Calculated properties

DFT (r2SCAN) gives the (110) LaY3In2 surface (space group Pmc21) (14.0 Å slab) (remark: doubtful: it includes the strain energy of another functional's geometry) a surface energy of 1.06 J/m2.

DFT (r2SCAN) predicts that a-Ti-Si-La-Hf-O (cation ratio Ti:Si:La:Hf = 60:20:14:6) (remark: a learned potential made the glass) has a static dielectric constant of 19.946.

DFT (r2SCAN) gives the (101) surface of Ga2VO4 (space group Imma) (ending in half a plane of V over Ga) a moment within spheres of topmost atoms (V) of 2.07 μB.

DFT (r2SCAN) gives KCaLaH6 (space group P-6) an energy above hull of 17 meV/atom, a cohesive energy of 2.90 eV/atom and a density of 2.97 g/cm³.